Q: What does r²SCAN with HSE06's shift give for melt-quenched amorphous Ge0.5Pb0.36Al0.14O1.57 (remark: a learned potential made the glass)?
A: The calculated Tauc gap energy ET is 4.002 eV and the RI at 633 nm is 1.929.

Task: estimate the HSE06 result for CoC8O4F4·4H2O [P-1].
Answer: calculated minimum direct band gap 4.05 eV

Q: What does r²SCAN+rVV10 give for tetragonal GeO2(100)/hexagonal Si3N4(11-20)?
A: The W_sep is 1.91 J/m2, the shortest film–substrate distance is 1.61 angstrom and the interface dipole is -0.58 eV.

Q: What does HSE06 give for Bi substituting for Sb (4-fold site) in ordered SrPd2P0.5Sb1.5 [P-4m2] (sublattice concentration 1/12) (remark: doubtful: it includes the strain energy of another functional's geometry)?
A: The ΔE_sub is 0.55 eV.

Q: What does r2SCAN give for YGa3 [P63/mmc]?
A: The formation enthalpy is -0.58 eV per atom.

Q: What does r2SCAN give for La2YRhO6 [Pmc21]?
A: The formation enthalpy is -3.05 eV per atom.

Task: estimate the r2SCAN result for YbCu [Pnma].
Answer: ρλ figure of merit along the worst transport axis 22.3 ×10⁻¹⁶ Ω m²

Task: estimate the r2SCAN result for Ti2PdCu3 [C2/c].
Answer: cell volume per atom 13.6 Å3/atom

Q: What does PBEsol give for Rh10TiGe5 [Pm]?
A: The formation enthalpy is -0.59 eV per atom.

Q: What does r2SCAN give for tricopper silicide [P63/mmc]?
A: The Cu 3d orbital occupancy per atom is 9.7, the copper 3d band centre (filled states only, Fermi level at zero) is -3.43 eV, the Si 3p orbital occupancy per atom is 3.7 and the silicon 3p band centre (filled states only, Fermi level at zero) is -4.16 eV.

Task: estimate the HSE06+SOC result for holes in K2MoO4 [C2/m].
Answer: Seebeck coefficient α for a doping density of 1e+18/cm³ at 600 K 738 uV/K, Seebeck coefficient α for a doping density of 1e+19/cm³ at 600 K 540 uV/K, Seebeck coefficient α for a doping density of 1e+20/cm³ at 600 K 343 uV/K and Seebeck coefficient α for a doping density of 1e+21/cm³ at 600 K 158 uV/K

Q: What does r²SCAN+rVV10 give for AuIrTe4 [P2/m]?
A: The elastic stiffness C44 is 40.3 GPa, the elastic stiffness C55 is 27.1 GPa, the elastic stiffness C66 is 40.9 GPa, the elastic stiffness C15 is 2.7 GPa, the elastic stiffness C25 is -18.4 GPa and the elastic stiffness C35 is -1.2 GPa.